DFT results

According to r2SCAN, ScZr14Ta in Amm2 has a hull distance of 93 meV/atom, a cohesive energy (E_coh) of 5.65 eV atom⁻¹, an electronic DOS g(EF) of 1.16 per eV per atom, a γ_band of 43.5 mJ/(mol K²), a crystal density of 6.75 g/cm3 and a heat of formation with spin-orbit effects included of 0.081 eV atom⁻¹.

According to r2SCAN, MgRhGe in I4/mmm has a hull distance of 37 meV/atom, a cohesive energy (E_coh) of 4.25 eV atom⁻¹, an electronic DOS g(EF) of 0.21 per eV per atom, a γ_band of 1.50 mJ/(mol K²) and a crystal density of 6.52 g/cm3.

At the r2SCAN level, Sc4RhZn in F-43m shows a hull distance of 12 meV/atom, a cohesive energy (E_coh) of 4.34 eV atom⁻¹, an electronic DOS g(EF) of 0.95 per eV per atom, a γ_band of 13.38 mJ/(mol K²) and a crystal density of 4.78 g/cm3.

At the r2SCAN level, Zr2TiZn5 in I4/mmm shows a hull distance of 97 meV/atom, a cohesive energy (E_coh) of 3.18 eV atom⁻¹, an electronic DOS g(EF) of 0.36 per eV per atom, a γ_band of 6.72 mJ/(mol K²) and a crystal density of 7.10 g/cm3.

At the r2SCAN level, V6SiAs in Pm-3 shows a hull distance of 0.0 meV/atom, a cohesive energy (E_coh) of 4.97 eV atom⁻¹, an electronic DOS g(EF) of 1.11 per eV per atom, a γ_band of 21.04 mJ/(mol K²) and a crystal density of 6.56 g/cm3.

At the r2SCAN level, KCo2In9 in P6/mmm shows a hull distance of 1 meV/atom, a cohesive energy (E_coh) of 2.77 eV atom⁻¹, an electronic DOS g(EF) of 0.23 per eV per atom, a γ_band of 6.5 mJ/(mol K²) and a crystal density of 7.04 g/cm3.

According to r2SCAN, PdPtGe in P-62m has a hull distance of 0.0 meV/atom, a cohesive energy (E_coh) of 5.05 eV atom⁻¹, an electronic DOS g(EF) of 0.19 per eV per atom, a γ_band of 1.35 mJ/(mol K²), a crystal density of 13.5 g/cm3 and a heat of formation with spin-orbit effects included of -0.472 eV atom⁻¹.

At the r2SCAN level, Ni8Ir2Ga in C2/m shows a hull distance of 26 meV/atom, a cohesive energy (E_coh) of 5.02 eV atom⁻¹, an electronic DOS g(EF) of 1.02 per eV per atom, a γ_band of 26.5 mJ/(mol K²), a crystal density of 12.12 g/cm3 and a heat of formation with spin-orbit effects included of -0.088 eV atom⁻¹.